We ran r2SCAN+rVV10 on NaAgUSe₃ [Cmcm, No. 63] and found that its m_e* is 10.00 mₑ.

When FrSnAs [P63mc] is calculated with r2SCAN+rVV10, the m_e* is 0.21 mₑ.

We ran r2SCAN+U on Bi₅V₂O₁₂ [C2, No. 5] and found that its m_e* is 13.00 mₑ.

When Sr4Nb2O9 [P1] is calculated with r²SCAN, the m_e* is 1.70 mₑ.

When FrKSnO₃ [C2/c, No. 15] is calculated with r²SCAN, the m_e* is 0.38 mₑ.

We ran r2SCAN+rVV10 on C₁₉H₁₇Cl₂PPd [P1̄, No. 2] and found that its m_e* is 7.40 mₑ.

When ZrTeSe4 [C2/m] is calculated with MS2, the m_e* is 0.15 mₑ.

When MgInMoO4 [Imma] is calculated with r2SCAN+U, the m_e* is 0.36 mₑ.

We ran AM05 on tetragonal CaWO₄ and found that its m_e* is 3.21 mₑ.

We ran r2SCAN+rVV10 on Sr₂Se₃ [C2/c, No. 15] and found that its m_e* is 0.53 mₑ.

We ran r2SCAN+rVV10 on Ra₃PbS₄ [Pmmm, No. 47] and found that its m_e* is 0.32 mₑ.

We ran vdW-DF2 on NaBaCoH₆ [F4̄3m, No. 216] and found that its m_e* is 0.98 mₑ.

When K₅NaCl₆ [C2/m, No. 12] is calculated with r2SCAN+rVV10, the m_e* is 0.45 mₑ.

When Rb₃Sr₂NpS₆ [C2/m, No. 12] is calculated with r2SCAN+rVV10, the m_e* is 5.00 mₑ.

We ran r²SCAN on monoclinic FeNbO₄ [P2/c, No. 13] (-1% biaxial strain in the (001) plane) (remark: doubtful) and found that its m_e* is 3.73 mₑ.

When Y2Ga3ScN6 [C2] is calculated with r²SCAN, the m_e* is 0.47 mₑ.

When CrIrBr₆ [C2, No. 5] is calculated with r2SCAN+U+rVV10, the m_e* is 3.30 mₑ.

When TlAgRhF₆ [P312, No. 149] is calculated with r²SCAN, the m_e* is 11.00 mₑ.

When Cs₂NaInBr₄ [P2/m, No. 10] is calculated with PBEsol, the m_e* is 0.57 mₑ.

When Rb2PdIBr3 [Amm2] is calculated with r2SCAN+rVV10, the m_e* is 0.78 mₑ.

We ran r²SCAN on Rb₂TlCd₂F₇ [I4/mmm, No. 139] and found that its m_e* is 0.63 mₑ.

We ran r²SCAN on LaY₂TaO₇ [Cmcm, No. 63] and found that its m_e* is 1.60 mₑ.

When C₇H₁₂Ag₃N₃O₆S [P1̄, No. 2] is calculated with r2SCAN+rVV10, the m_e* is 6.00 mₑ.

We ran r²SCAN on ordered OsAl₁.₅Ga₀.₅ [C2, No. 5] and found that its m_e* is 0.55 mₑ.